Computed values

Crystal; Symmetry; Case; Functional; Result
RaCo2(PO4)2; R-3; -; r2SCAN+U shifted to the HSE06 gap; "refractive index at 589 nm (across c) 1.77; refractive index at 589 nm (along c) 1.76"
Li2MgHgF6; R3, rhombohedral; +1% strain applied along the [0001] axis; DFT (r2SCAN); "lattice constant a 5.217 Å; lattice constant c 14.18 Å; density 5.260 g/cm³; mean distance to the nearest neighbour 1.963 Å; shortest distance from Hg to its first shell of neighbours 2.230 Å; longest distance from Hg to its first shell of neighbours 2.408 Å"